We ran r2SCAN meta-GGA on LaHgTc$_2$O$_8$ in P$\bar{3}$m1, No. 164 and found that its magnon bandwidth is 246 meV.

We ran r2SCAN meta-GGA on Fe2AlSi in P4/mmm and found that its magnon bandwidth is 135 meV.